| Crystal | Symmetry | Case | Theory | Remark | Result | experiment |
|---|---|---|---|---|---|---|
| VNiO4 | #12 | T/K = 600 | r2SCAN+U | - | median group velocity of heat-carrying phonons along the direction of highest thermal conductivity 3.2 km s⁻¹; median relaxation time of heat-carrying phonons along the highest-κ direction 3.5 ps | - |
| SnZnAsP | #9 | - | r²SCAN | - | largest component of the Pockels tensor 3.80 pm/V; max. electro-optic FOM (n³r) 161 pm/V; maximum n³r/ε with ε along the applied field 11.2 pm/V | - |
| C15 Al2Ca | #227 | - | GGA-PBEsol | - | bulk modulus 60 GPa | bulk modulus = 47 GPa |
| Ta8Zr3C7 | #12 | dilute Cu solute | r²SCAN | - | dilute heat of solution of Cu 2.01 eV; solution energy of Cu at the solubility limit 2.04 eV; Cu solute misfit volume ΔV -1.0 Å³; heat of solution at saturation minus that from the element 0.04 eV | - |
| amorphous Ge11Te89 (at.%) | - | - | r2SCAN+rVV10 | a learned potential made the glass; this method failed its lab check; its conductivities tend to be low | Allen–Feldman thermal conductivity κAF at room temperature 0.137 W/(m·K); thermal diffusivity (300 K) 0.122 mm²/s | - |
| NiPd4 | #139 | uniaxial strain ε = -1% along [110] | GGA-PBEsol | - | calculated electronic band gap 0.00 eV | - |
| SnBi | Fmmm | - | r2SCAN+rVV10 | - | average partial charge on tin by Bader partitioning 0.04 e; average partial charge on bismuth by Bader partitioning -0.04 e | - |
| Ba2BO3I | #164 | - | r²SCAN | - | VB1–VB2 splitting 0.18 eV | - |
| SrBiF5 | C2/c | holes | r2SCAN + spin-orbit coupling | - | Seebeck coefficient S at T = 600 K and doping concentration 1e+18 cm⁻³ 694 μV/K; Seebeck coefficient S at T = 600 K and doping concentration 1e+19 cm⁻³ 495 μV/K; Seebeck coefficient S at T = 600 K and doping concentration 1e+20 cm⁻³ 297 μV/K; Seebeck coefficient S at T = 600 K and doping concentration 1e+21 cm⁻³ 104 μV/K | - |
| SiGe (Ge content 62.7%) | #227 | random alloy | HSE | - | bandgap calculated with spin–orbit coupling (SOC) 0.99 eV; smallest vertical energy gap at the Brillouin-zone points calculated 2.00 eV; calculated band gap bowing parameter 0.17 eV | Si0.373Ge0.627 (alloy, amorphous): optical gap = 1.51 eV (film, hydrogenated (a-SiGe:H), Tauc gap, Ge fraction from XPS, Tauc plot) |
| Ga5P3Te3 | #25 | - | r2SCAN+rVV10 | - | bulk modulus 59 GPa | - |
| HfZr2C3 | C2/m | - | r²SCAN | - | interband contribution to ε2 at 3 eV 10; interband contribution to ε2 at 5 eV 9.8 | - |